formula; space group; case; theory; remark; result; experiment
C38-type AlMnGe; -; point defect Co_Al, 1 in 8; PBEsol; -; "mean density of states in a window of roughly ±0.4 eV centred on E_F 0.546 states/eV per atom; spin polarization near E_F -26.47 %; net spin magnetization integrated over the cell 16.35 μ_B; maximum spin magnetic moment on a single atom 1.972 μ_B"; -
CuAuHf2; P4/mmm, no. 123; -; LDA+SOC; -; "mean density of states in a window of roughly ±0.2 eV centred on E_F 1.127 states/eV per atom; Fermi-surface average of v_F 2.641 10⁵ m/s"; -
Ni5GaSe8; F-43m; -; r²SCAN with spin–orbit coupling; -; spin-only magnetisation 0.13 T; -
InY3Li4S8; R-3m, no. 166; -; r2SCAN; -; ΔH_f -1.85 eV atom⁻¹; -
TcSmBaN4; P21/m, no. 11; -; r2SCAN; -; "hole effective mass along the b axis 1.0 m₀; m*_h (7° off [101]) 7.6 m₀; m*_h (6° off [10−1]) 10 m₀"; -
FeCu5; Amm2; -; r2SCAN; -; "average QTAIM atomic volume of Fe 11.3 Å³; average QTAIM atomic volume of Cu 11.7 Å³"; -
Tl2SiSe3; P-1, no. 2; -1.6% biaxial strain in the (001) plane; HSE06; -; calculated band gap 2.25 eV; unstrained Tl2SiSe3 (phase not stated): band gap = 2.1 eV
LuPd(100) (Pm-3m)/Cu2ZnSnS4(001) (I-4) interface; -; -; r²SCAN+rVV10; this method failed a lab check: work of separation; work per unit area to separate the interface into two free surfaces 3.32 J/m2; -
Sc5In4Al; P4/mmm; -; r2SCAN; -; ΔH_f -0.54 eV atom⁻¹; -
delafossite InAgO2; -; holes; r²SCAN with spin–orbit coupling; The undoped crystal's own electrons and holes change the coefficient by 10 μV/K or more up to 10¹⁸ per cm³ at 600 K and up to 10¹⁹ at 900 K, and the second set's often at heavier doping and lower temperature too. Those values, of which some even have their sign reversed, hang on the gap, and on giving electrons and holes the same relaxation time. r2SCAN usually makes a gap too narrow. HSE06 gives these bands a gap of 1.61 eV; "S (600 K, doping 1e+18 cm⁻³) 687 μV K⁻¹; S (600 K, doping 1e+19 cm⁻³) 598 μV K⁻¹; S (600 K, doping 1e+20 cm⁻³) 400 μV K⁻¹; S (600 K, doping 1e+21 cm⁻³) 202 μV K⁻¹"; -
K5OCl; C2/c, no. 15; -; r²SCAN+rVV10; -; "average QTAIM atomic volume of K 33.6 Å³; average QTAIM atomic volume of O 23.8 Å³; average QTAIM atomic volume of Cl 44.5 Å³"; -
AuMgAs; F-43m, no. 216; -; HSE06; -; calculated band gap 0.00 eV; -